First-principles data

| formula | symmetry | theory | plasma frequency [eV] | rms Fermi velocity [×10⁵ m/s] | resistivity times mean free path [×10⁻¹⁶ Ω m²] | lowest plasma frequency [eV] | highest plasma frequency [eV] | resistivity times mean free path along best axis [×10⁻¹⁶ Ω m²] |
|---|---|---|---|---|---|---|---|---|
| Pd3InBi2 | Cmcm | r²SCAN | 4.58 | 6.02 | 16.0 | 4.46 | 4.74 | 15.7 |